Simulation summary

When Si2BP (No. 122) is calculated with HSE06+SOC, the thermoelectric power of the undoped crystal at 600 K with density-of-states scattering is -258 μV K⁻¹ and the thermoelectric power of the undoped crystal at 900 K with density-of-states scattering is -185 μV K⁻¹.
We ran r²SCAN on Ag6(BO4)(SO4) (No. 141) and found that its heat of formation is -0.92 eV per atom.